Computed values

Q: What does TM give for MgZrTeO6 [P312]?
A: The unit cell volume (Z = 1) is 107.9 Å³.

Q: What does rVV10 give for Mo2SSe2Te [P3m1]?
A: The unit cell volume is 129.1 Å³, the number of atoms in the cell is 6 and the volume per atom is 21.52 Å³.

Q: What does DFT (PBEsol) give for body-centered cubic La?
A: The unit cell volume (2 atoms) is 69.87 Å³.

Q: What does DFT (PBEsol) give for Rb2AuAs [Cmcm]?
A: The unit cell volume is 508.9 Å³, the number of atoms in the cell is 16 and the volume per atom is 31.81 Å³.